Calculated properties

Formula	Symmetry	Method	Volume of the conventional unit cell [Å³]	Number of formula units Z
Ga4Se3S	Cm	rVV10	396.9	2